First-principles data

Calculations on tetragonal ZnZrMg (P4/nmm) (+1.2% biaxial strain in the (001) plane) with HSE yield a volume of 20.0 Å³/atom.
Calculations on tetragonal SnAl4Ag3La2 (P-4m2) with r²SCAN yield a mean Bader basin volume (La) of 23.8 Å³, a mean Bader basin volume (Ag) of 28.5 Å³, a mean Bader basin volume (Al) of 13.7 Å³ and a mean Bader basin volume (Sn) of 30.5 Å³.
With r²SCAN and PBEsol+U, we obtain for hexagonal VLa4OSe6 (P63mc) a highest polar longitudinal frequency of 367 cm-1.
Calculations on monoclinic CoCs2TeO6 (C2/m) with r²SCAN+U yield an other spins edge below the valence band top of 0.05 eV and an other spins edge above the conduction band bottom of 0.06 eV.
Calculations on Ta2Te3 (C2/m) (at 300 K) with r²SCAN+rVV10 yield a frequency below which heat is carried in 100 nm grains (50%) of 45 cm-1 and a frequency below which heat is carried in 100 nm grains (90%) of 120 cm-1.
Calculations on Ag substituting for W in WAlO4 (Cmmm) (1 in 4) with PET-OMAD-S (machine-learned potential) yield a substitution energy of 5.40 eV.
With HSE06+SOC, we obtain for 2H-LiNbS2 (P63/mmc) a undoped carriers of each sign (600 K) of 1.3e+15 per cm³ and a undoped carriers of each sign (900 K) of 1e+17 per cm³.
Calculations on cubic AlBe4Pd (F-43m) with r²SCAN yield a volume of 9.9 Å³/atom.